Computed values

Pt₃TeS₅ in Cm was studied in rev-vdW-DF2, where its calculated band gap equals 0.00 eV.